[DFT-r2SCAN] Ca2RhHfO6 in P21/c: average on-site force constant of Ca = 107 N/m, average on-site force constant of Rh = 548 N/m, average on-site force constant of Hf = 315 N/m, average on-site force constant of O = 180 N/m
[r²SCAN+U] Cs3Mo4O4(PO4)3 in P1: average on-site force constant of Cs = 17 N/m, average on-site force constant of Mo = 409 N/m, average on-site force constant of P = 951 N/m, average on-site force constant of O = 296 N/m
[DFT-r2SCAN] Mg2GaSbO6 in R3: average on-site force constant of Mg = 185 N/m, average on-site force constant of Ga = 248 N/m, average on-site force constant of Sb = 602 N/m, average on-site force constant of O = 234 N/m
[DFT-r2SCAN] YCo2Ge2 in I4/mmm: average on-site force constant of Y = 95 N/m, average on-site force constant of Co = 170 N/m, average on-site force constant of Ge = 189 N/m
[r²SCAN+rVV10] RbMnSb in P4/nmm: average on-site force constant of Rb = 33 N/m, average on-site force constant of Mn = 74 N/m, average on-site force constant of Sb = 93 N/m
[DFT-r2SCAN] beta-Nb2C: average on-site force constant of Nb = 252 N/m, average on-site force constant of C = 255 N/m
[DFT-r2SCAN] PdBe5 in F-43m: average on-site force constant of Pd = 183 N/m, average on-site force constant of Be = 148 N/m
[r²SCAN+rVV10] SrZn2Sb2 in P-3m1: average on-site force constant of Sr = 63 N/m, average on-site force constant of Zn = 62 N/m, average on-site force constant of Sb = 112 N/m
[r²SCAN+U] LiFeO2 in Pna21: average on-site force constant of Li = 70 N/m, average on-site force constant of Fe = 346 N/m, average on-site force constant of O = 210 N/m
[DFT-r2SCAN] RbScO2 in R-3m: average on-site force constant of Rb = 74 N/m, average on-site force constant of Sc = 222 N/m, average on-site force constant of O = 143 N/m